First-principles data

With RPA+ on r2SCAN's orbitals, we obtain for Cr_i diffusion in zinc-blende ZnS (+1 charge state, unpaired electrons: 5) (remark: this method missed its lab check) a three-dimensional diffusion barrier of 0.58 eV. Calculations on Al_i diffusion in rutile SnO2 (+3 charge state) with HSE (remark: this method missed its lab check) yield a diffusion barrier along [0 0 1] of 0.20 eV. Calculations on Be_i diffusion in zinc-blende BAs in F-43m, no. 216 (+2 charge state) with HSE yield a three-dimensional migration energy of 1.28 eV. Calculations on Ti_i diffusion in diamond-cubic Si (+1 charge state, unpaired electrons: 3) with r²SCAN yield a three-dimensional diffusion barrier of 1.96 eV. Calculations on Au_i diffusion in corundum Al2O3 in R-3c, no. 167 (-1 charge state) with r²SCAN (remark: In r2SCAN a form with the displaced host atom further from the guest, or the host further rearranged, lies up to 0.1 eV below the lowest compact form) yield a three-dimensional migration energy of 1.20 eV. Calculations on Ga migration by the interstitial mechanism in InP in F-43m (zinc-blende, charge +3) with r²SCAN yield a three-dimensional migration energy of 1.39 eV. Calculations on Si-vacancy-assisted migration of Si-site Ga in 4H-SiC (-1 charge state, unpaired electrons: 2) with HSE (remark: this method missed its lab check) yield a (0 0 1) in-plane migration barrier of 5.51 eV. With r2SCAN on a learned potential's paths, we obtain for migration of the In vacancy in Ni3InAl2 in P4/mmm, no. 123 (path: the easiest) an activation energy for migration of 0.44 eV. Calculations on Br_i diffusion in ordered zinc-blende In0.5Ga0.5As (-1 charge state) with HSE (remark: not checked against measurements) yield a (0 0 1) in-plane migration barrier of 0.96 eV. With RPA+ on r2SCAN's orbitals, we obtain for Al-vacancy-assisted migration of Al-site Mg in wurtzite AlN (-4 charge state) (remark: The guest and the vacancy have formal charges of one sign, so they may repel, and be kept together only by the definition; this method missed its lab check) a (0 0 1) in-plane migration barrier of 2.34 eV. Calculations on interstitial vanadium diffusion in zircon-type ZrSiO4 in I41/amd, no. 141 (+2 charge state, unpaired electrons: 3) with HSE yield a migration energy barrier along the [0 0 1] direction of 1.02 eV. Calculations on migration of the La vacancy in hexagonal La2O3 (-3 charge state) with HSE (remark: not checked against measurements) yield a single-hop diffusion barrier at the shortest hop distance of 3.77 Å of 1.73 eV. Calculations on Sr migration by the vacancy mechanism in Sr6ZrO8 in Fm-3m (charge: 2, path: the easiest) with r2SCAN on a learned potential's paths yield an activation energy for migration of 1.04 eV. With HSE06 on a learned potential's paths, we obtain for Cu_i diffusion in wurtzite-stannite Cu2MgSiSe4 (ion charge: 1, path: the easiest) an activation energy for migration of 0.23 eV. With CCSD(T) embedded in RPA+, we obtain for Li_i diffusion in diamond-cubic C (+1 charge state) a three-dimensional diffusion barrier of 1.94 eV. With r2SCAN on a learned potential's paths, we obtain for migration of the Pb vacancy in ordered PbZr0.75Ti0.25O3 in I4mm, no. 107 (ion charge: 2, path: the easiest) an activation energy for migration of 2.89 eV. Calculations on Mg_i diffusion in polar orthorhombic HfO2 (+2 charge state) with r²SCAN (remark: this method missed its lab check) yield a diffusion barrier along [0 0 1] of 2.31 eV. With HSE06 on a learned potential's paths, we obtain for Cu migration by the vacancy mechanism in ilmenite-type CuVO3 in R-3 (charge: 1, path: the easiest) an activation energy for migration of 0.33 eV. Calculations on B migration by the interstitial mechanism in YOF (rhombohedral, charge +3) with RPA+ on r2SCAN's orbitals (remark: In r2SCAN a form with the displaced host atom further from the guest, or the host further rearranged, lies up to 0.2 eV below the lowest compact form; In r2SCAN the search met a form with two or more host atoms on other elements' sites, 1.2 eV under the path's top; this method missed its lab check) yield a (0 0 1) in-plane migration barrier of 1.02 eV. With HSE, we obtain for interstitial vanadium diffusion in ordered zinc-blende Si0.5Ge0.5 in F-43m, no. 216 (+2 charge state, unpaired electrons: 3) a three-dimensional migration energy of 1.45 eV. Calculations on migration of the Zn vacancy in Zn2(TeO3)Br2 in Pccn, no. 56 (ion charge: 2, path: the easiest) with HSE06 on a learned potential's paths yield an activation energy for migration of 0.63 eV. With RPA+ on r2SCAN's orbitals, we obtain for He_i diffusion in bixbyite In2O3 (neutral) (remark: this method missed its lab check) a three-dimensional diffusion barrier of 0.97 eV. Calculations on Si_i diffusion in zinc-blende GaAs (+2 charge state) with RPA+ on r2SCAN's orbitals yield a three-dimensional diffusion barrier of 1.00 eV. With r²SCAN, we obtain for Mo-vacancy-assisted migration of Mo-site Si in bcc Mo in Im-3m, no. 229 a three-dimensional migration energy of 1.46 eV, an energy of the highest-lying transition state in which the impurity atom moves of 0.56 eV, a diffusion activation energy of 4.29 eV, an E_form(vacancy) of 3.07 eV and a solute–vacancy pair binding energy (negative = repulsive) of 0.23 eV. As measured, Mo (phase not stated) has an activation energy of diffusion of 3.3824 eV (for Si, 1623 K, diffusion of Si into the metal; T is the average temperature). With r²SCAN, we obtain for Pt_i diffusion in wurtzite GaN (neutral) (remark: this method missed its lab check) a (0 0 1) in-plane migration barrier of 1.17 eV. With r2SCAN on a learned potential's paths, we obtain for Ni migration by the vacancy mechanism in Ni2Si in Pnma (path: the easiest) an activation energy for migration of 1.00 eV. With RPA+ on HSE06's orbitals, we obtain for Cu migration by the interstitial mechanism in ZrO2 (monoclinic, charge +1) (remark: this method missed its lab check) a (1 0 0) in-plane migration barrier of 1.86 eV. With HSE06 on a learned potential's paths, we obtain for migration of the Sb vacancy in TaSbO4 in Pnna, no. 52 (ion charge: 3, path: the easiest) an activation energy for migration of 1.79 eV. Calculations on S_i diffusion in α-quartz GeO2 (+2 charge state) with HSE (remark: this method missed its lab check) yield a three-dimensional diffusion barrier of 1.28 eV. With HSE, we obtain for Sc-vacancy-assisted migration of Sc-site La in bixbyite Sc2O3 in Ia-3, no. 206 (-3 charge state) a three-dimensional migration energy of 2.95 eV. Calculations on La_i diffusion in bulk 2H-WSe2 in P63/mmc, no. 194 (+3 charge state) with HSE (remark: r2SCAN's barrier changed by -0.38 eV from the smaller supercell to the larger, so it may not be converged in the cell's size) yield an energy barrier for migration within the (0 0 1) plane of 1.76 eV. With RPA+ on r2SCAN's orbitals, we obtain for B_i diffusion in zinc-blende GaP (+1 charge state) a three-dimensional diffusion barrier of 0.82 eV.